Calculated properties

Compound & Space group & System & Method & Result \\
\hline
monoclinic barium zinc pyrovanadate & P2$_{1}$/c, no. 14 & - & r2SCAN & gap slope with pressure -19.5 meV/GPa; computed gap slope with log volume 0.92 eV; computed least direct gap slope with log volume 0.62 eV; hydrostatic bulk modulus 47.3 GPa \\
triclinic SeICl & P1, no. 1 & - & r²SCAN+rVV10 & volume 35.8 Å³/atom \\
TaAu2 & Immm & - & r2SCAN & bulk modulus 207 GPa \\
ScMg2Pt & Cmcm & (010) surface & r2SCAN & work function 3.06 eV \\